Calculated properties

Y4SnBiSe2 [P2/m] by r2SCAN+rVV10 -> C46 19.4 GPa
C₁₀H₂F₆ [P2₁/c] by r2SCAN+rVV10 -> energy above the convex hull 301 meV atom⁻¹, E_coh per atom 5.48 eV/atom, density ρ 2.07 g/cm³
SrPbSiS4 [P21/m] by r2SCAN+rVV10 -> energy separation ΔE to the next valence band 0.00 eV
Co₃Pt₄Ni(100) slab [I4/mmm], d_slab = 9.4 Å by EV93 -> E_vac − EF 4.42 eV
ordered USe₀.₅S₀.₅ [R3̄m] by r²SCAN -> principal EFG component Vzz at the Se site 1.55 ×10²¹ V/m², electric field gradient asymmetry η at the selenium nucleus 0.29, principal EFG component Vzz at the S site -0.12 ×10²¹ V/m², electric field gradient asymmetry η at the sulfur nucleus 0.05, S quadrupolar coupling magnitude 0.204 MHz, highest S NQR frequency 0.102 MHz
SnS₂ (tin disulfide) [R3̄m] by LDA -> calculated lowest direct bandgap 1.580 eV; vs measured: SnS2 (CdI2 type, P-3m1): smallest direct gap = 2.88 eV (single crystal, forbidden direct transitions, optical absorption)
La2Se3 [R-3c] by PET-OMAD-S (machine-learned potential) -> V/N 32.8 Å³ per atom
Ca₂Rh₁₂Ge₇ [P6̄] by r²SCAN -> calcium 3d density of states at the Fermi energy per eV per calcium atom 0.16, rhodium 4d density of states at the Fermi energy per eV per rhodium atom 0.57, germanium 4s density of states at the Fermi energy per eV per germanium atom 0.039, germanium 4p density of states at the Fermi energy per eV per germanium atom 0.24
La2CuGa4Al3 [P-4m2] by r²SCAN -> interband part of Im ε(ω) at a photon energy of 3 eV 17, interband part of Im ε(ω) at a photon energy of 5 eV 7.6
Y4N2STe2 [C2/m], -0.8% uniaxial strain along [001] by HSE06 -> d_max from Y to its first coordination shell 2.331 Å, strain averaged over the two transverse directions 0.222 %
beta-silicon carbide, iron at the silicon position by r2SCAN with HSE06 band edges -> ZPL of the conduction-band-to-defect transition (initial charge state +1) 1.22 eV, lattice relaxation energy for electron capture by the +1 charge state 0.24 eV, mean phonon energy Eph for capture of an electron by the +1 charge state 83 meV, Huang–Rhys factor S (lower bound, electron capture, q = +1) 2.9, classical barrier for nonradiative electron capture in the +1 charge state 1.03 eV, PL band maximum ħω_max for radiative capture of a CBM electron in charge state +1 0.98 eV
Fe₁₄ZnGa [Cmmm] by r²SCAN -> electron occupation of the 4p subshell per gallium atom 3.0, occupied Ga 4p band center relative to the Fermi level -3.96 eV